Computed values

[PET-OMat-S (machine-learned potential)] PbS in P63mc: unit cell volume (4 atoms) = 112.6 Å³, volume per atom = 28.14 Å³
[DFT-LDA] V5Ge in Cmmm, orthorhombic: unit cell volume = 151.9 Å³, number of atoms in the cell = 12
[r²SCAN+rVV10] Au18Ba3Cs2 in R-3m, rhombohedral: unit-cell volume (hexagonal axes) = 1673 Å³, number of formula units Z = 3
[PET-OMAD-S (machine-learned potential)] LiAgNb2O6 in R3: unit cell volume (hexagonal axes, Z = 3) = 362.4 Å³
[PET-OMAD-S (machine-learned potential)] TiBaN2 in P4/nmm, tetragonal: unit cell volume = 125.0 Å³, number of atoms in the cell = 8
[BEEF-vdW] Mg6SeTe5 in R3, rhombohedral: unit cell volume (hexagonal axes) = 1205 Å³, number of formula units Z = 3
[HSE06+D3] (CH9N6)(C2H3O2N6) in P-1, triclinic: cell volume (58 atoms) = 518.5 Å³
[HSEsol] Ni3Ru3GeSi5 in P4mm, tetragonal: cell volume = 145.4 Å³, number of formula units Z = 1, volume per atom = 12.11 Å³
[r²SCAN+rVV10] Sn4NiSr in Cmcm, orthorhombic: unit cell volume = 579.8 Å³, number of formula units Z = 4, volume per atom = 24.16 Å³
[PBEsol+U] cubic perovskite MoPbO3 in Pm-3m, cubic: conventional cell volume (Z = 1) = 62.88 Å³
[hybrid DFT (HSE06)] V4HO5 in C2: unit-cell volume (20 atoms) = 200.0 Å³
[DFT (PBEsol)] Pt3Nb in Pm-3m, cubic: volume of the unit cell = 61.69 Å³, number of formula units Z = 1, volume per atom = 15.42 Å³